| crystal | space group | system | theory | average volume per atom [Å3/atom] |
|---|---|---|---|---|
| La2Pd3Sn2 | No. 12 | - | r²SCAN | 23 |
| Ba4Se3Te | Pmmm | - | PBEsol | 37 |
| STe3Zn4 | No. 121 | - | PET-MAD-S 1.6 (machine-learned potential) | 26 |
| Hf2Mo3Nb | No. 166 | -1% biaxial strain in the (0001) plane | PBEsol+D3(BJ) | 17 |
| Au2CmBr5 | I41/amd | - | r²SCAN+rVV10 | 38 |
| GeRhY2 | No. 11 | - | r²SCAN | 22 |
| Ag6Cl12Mo | No. 148 | - | r²SCAN | 24 |
| Ca3Ru4Si4 | No. 217 | - | r²SCAN | 18 |